According to HSE06, AgSc₅Se₈ [F4̄3m, cubic] has a computed direct band gap of 2.08 eV and a computed band gap including spin-orbit coupling of 2.00 eV.
At the r²SCANh level, ordered Ga₀.₅Al₀.₅GeSi₂Te [R3m, rhombohedral] shows a computed direct band gap of 1.62 eV, a density of 4.05 g/cm3 and an energy relative to competing phases of 29 meV atom⁻¹.
According to HSE06, Ba2CuO2Cl [R-3m] has a computed direct band gap of 3.88 eV.
According to HSE06, Y₃SbS₆ [Cmc2₁, orthorhombic] has a computed direct band gap of 1.82 eV, a computed band gap including spin-orbit coupling of 1.62 eV and a computed direct band gap with SOC of 1.80 eV.
At the r2SCAN level, BaSiO₃ [C2/c, monoclinic] shows a computed direct band gap of 5.22 eV.
According to r²SCAN+rVV10, ThOI [R3̄m, rhombohedral] has a computed direct band gap of 0.90 eV and a computed band gap including spin-orbit coupling of 0.66 eV.
At the HSE06+D3 level, Cu₂HgSnSeS₃ [Cm, monoclinic] shows a computed direct band gap of 0.78 eV and a density of 6.03 g/cm3.
According to r²SCAN+U, CsTiF₄ [P4/nmm, tetragonal] has a computed direct band gap of 2.25 eV.
According to HSE06, Ba2Eu2ZnPtO8 [Pnma] has a computed direct band gap of 2.81 eV.
According to HSE06, a disordered solid solution of Cu₃AsS₂.₅Se₁.₅ [I4̄2m, tetragonal] has a computed direct band gap of 0.45 eV.
According to HSE06, RbPbCo2Br8 [R-3] has a computed direct band gap of 0.26 eV.
According to HSE06, Rb₂ZnO₂ [P2₁/c, monoclinic] has a computed direct band gap of 2.96 eV and a computed band gap including spin-orbit coupling of 2.95 eV.
At the r²SCAN+U level, Pu2TiF8 [C2/m] shows a computed direct band gap of 0.21 eV and a computed band gap including spin-orbit coupling of 0.26 eV.
According to HSE06, LaCe3O4Se3 [Amm2] has a computed direct band gap of 1.98 eV.
At the HSE06 level, Ba₂ZnO₂F₂ [Cmce, orthorhombic] shows a computed direct band gap of 3.06 eV and a computed band gap including spin-orbit coupling of 3.06 eV.
At the HSE06 level, UBr₂Cl₂ [C2/m, monoclinic] shows a computed direct band gap of 2.96 eV.
At the HSE06 level, Ra2LuSbO6 [Fm-3m] shows a computed direct band gap of 5.00 eV, a computed band gap including spin-orbit coupling of 4.99 eV and a computed direct band gap with SOC of 4.99 eV.
At the r²SCAN+rVV10 level, BaIrCl₆ [C2/c, monoclinic] shows a computed direct band gap of 0.24 eV.
At the HSE06 level, CdCo₂Br₆ [C2/m, monoclinic] shows a computed direct band gap of 3.75 eV.
At the r²SCAN+rVV10 level, LaMgAuTe₃ [P2₁/m, monoclinic] shows a computed direct band gap of 0.26 eV and a computed band gap including spin-orbit coupling of 0.11 eV.
According to HSE06, Hg₂CdS₃ [Cmc2₁, orthorhombic] has a computed direct band gap of 1.03 eV, a computed band gap including spin-orbit coupling of 1.02 eV and a computed direct band gap with SOC of 1.02 eV.
According to HSEsol, chalcopyrite BeSiAs₂ has a computed direct band gap of 1.55 eV, a computed band gap including spin-orbit coupling of 1.44 eV, a density of 4.19 g/cm3 and an energy relative to competing phases of -118 meV atom⁻¹.
At the r²SCAN+rVV10 level, Tl₂PbZrSe₄ [C2/c, monoclinic] shows a computed direct band gap of 1.36 eV and a computed band gap including spin-orbit coupling of 0.59 eV.
According to HSE06, KAgHfCl6 [P-31c] has a computed direct band gap of 4.45 eV, a computed band gap including spin-orbit coupling of 4.39 eV and a computed direct band gap with SOC of 4.39 eV.